Simulation summary

Within r²SCAN, Ca2CuTeO6 (P21/c, No. 14) is found to have a unit cell volume (Z = 2) of 235.0 Å³ and a volume per atom of 11.75 Å³.